Computed values

We ran PET-OMat-S (machine-learned potential) on HfSiO₄ (C2/m) and found that its unit cell volume is 294.4 Å³ and its number of atoms in the cell is 24. We ran PET-OMat-S (machine-learned potential) on RbZnP (P4/nmm) and found that its unit cell volume is 151.7 Å³ and its number of atoms in the cell is 6. When Sc₅Y₂N₇ (R-3m) is calculated with PET-OMat-S (machine-learned potential), the unit cell volume (hexagonal axes) is 521.7 Å³ and the number of formula units Z is 3. We ran MACE-MPA-0 (machine-learned potential) on Ir2Co3PtAl2 (Pmmm) and found that its unit cell volume (Z = 1) is 104.9 Å³. When MnRuPtNi₅ (Immm) is calculated with PET-OMat-S (machine-learned potential), the unit cell volume (32 atoms) is 389.7 Å³. We ran r2SCAN on Rb2MoO4 (C2/m) and found that its unit cell volume (Z = 4) is 567.0 Å³. We ran PET-OMAD-S (machine-learned potential) on ZrNbC (R3m) and found that its unit cell volume (hexagonal axes) is 137.3 Å³, its number of atoms in the cell is 9 and its volume per atom is 15.25 Å³. We ran WC on Mg₅S₄Se (Cm) and found that its unit cell volume is 476.2 Å³ and its number of formula units Z is 2. When SbNbO₄ (I4₁/a) is calculated with PBEsol, the unit cell volume is 300.0 Å³ and the number of formula units Z is 4. When Cs₂TlInF₆ (Fm-3m) is calculated with PBEsol+D3(BJ), the unit cell volume is 813.0 Å³ and the number of formula units Z is 4. We ran r2SCAN on anti-bixbyite Zn₃N₂ and found that its unit cell volume (Z = 16) is 917.6 Å³. When TaMo₃ (Fm-3m) is calculated with EAM (force field), the unit cell volume (Z = 4) is 257.5 Å³.